| Formula | Symmetry | Method | Remark | Result |
|---|---|---|---|---|
| Mn6Si2B | P-62m, hexagonal | r²SCAN | - | total spin moment per formula unit 17.68 μB |
| FeMoCr2 | R-3m, rhombohedral | WC | - | magnetic moment 0.00 μB per formula unit |
| Sc2CaSe4 | R-3m, rhombohedral | r2SCAN+rVV10 | - | total spin moment 0.00 μB/formula unit |
| Ga2Mn6TiGe4 | P6/mmm, hexagonal | r²SCAN | - | net magnetic moment per formula unit 12.54 μB |
| Al8Cu4Zr | I4/mmm, tetragonal | GGA-PBE | - | total spin moment 0.00 μB/formula unit |
| L21 AlCo2V | - | r²SCAN | - | magnetic moment 2.00 μB/formula unit |
| Mo2ZnO4 | Fd-3m, cubic | r2SCAN+U | - | total spin moment 0.00 μB per formula unit |
| stannite Cu2CdSnS4 | I-42m | r2SCANh | - | magnetic moment 0.00 μB per formula unit |
| SnTl2Cr5 | F222, orthorhombic | GGA-PBE | - | magnetic moment per formula unit 0.00 μB |
| Sn9Ti3O16 | C222, orthorhombic | r2SCAN+U | - | magnetic moment 0.00 μB per formula unit |
| TiScBr6 | R-3 | MVS | another spin order may be lower | magnetic moment per formula unit 1.00 μB |
| Ge2Nb7N6 | P-6m2, hexagonal | r²SCAN | - | magnetic moment 0.00 μB per formula unit |
| La4Ni3O8 | I4/mmm | r2SCAN+U | - | net moment per formula unit 0.00 μB |
| Mn2NiS4 | C2/m, monoclinic | LDA | not the ground state | total spin moment 1.42 μB per formula unit |
| Ti2FeIr2PdAl2 | P-4m2 | LAK | another spin order may be lower | magnetic moment per formula unit 0.90 μB |
| CuBe | Pm-3m | r²SCAN | - | net magnetic moment per formula unit 0.00 μB |
| LiYCrO4 | P21/c | PBE+U | another spin order may be lower | total magnetic moment 2.00 μB/formula unit |
| Sn7Au3Rh4Hf6 | R3, rhombohedral | r²SCAN | - | net moment per formula unit 0.00 μB |
| BeCuF4 | C2/c, monoclinic | r2SCAN+U | - | net magnetic moment 0.00 μB/formula unit |
| Zr4Yb2O11 | Cm, monoclinic | r²SCAN | - | magnetic moment 0.00 μB/formula unit |
| Mo8CdCa7Ba8F56 | P1, triclinic | r2SCAN+U | the magnetic order is undecided | total magnetic moment 24.0 μB per formula unit |
| Sn2Hf2Sr6Ba2O14SeS | C2, monoclinic | r²SCAN | - | magnetic moment 0.00 μB/formula unit |
| SrTlCl3 | Pnma, orthorhombic | r2SCAN+rVV10 | - | net magnetic moment 0.00 μB/formula unit |
| HfCO4 | I41/amd, tetragonal | r2SCAN+rVV10 | - | net magnetic moment 0.00 μB/formula unit |
| Zn3Cu2Sr | Cmcm, orthorhombic | r²SCAN | - | total magnetic moment 0.00 μB/formula unit |
| Cu2Ni2MnGd | Cmmm, orthorhombic | r²SCAN | - | total magnetic moment 3.30 μB per formula unit |
| AlCuS2 | Pnma, orthorhombic | GGA-PBE | - | total magnetic moment 0.00 μB per formula unit |
| TiRb2As2O8 | Pnma, orthorhombic | r²SCAN | - | magnetic moment 0.00 μB/formula unit |
| TaTiLuO6 | Cc, monoclinic | GGA-PBE | - | total spin moment 0.00 μB/formula unit |
| CrCuCaSe3 | P21/m, monoclinic | r²SCAN | - | magnetic moment 0.00 μB/formula unit |
| Cr2MnSiSe6 | R3, rhombohedral | TM | another spin order may be lower | total spin moment 10.98 μB/formula unit |
| Ni2Sr3H9 | I4/mmm, tetragonal | r²SCAN | - | net moment per formula unit 0.00 μB |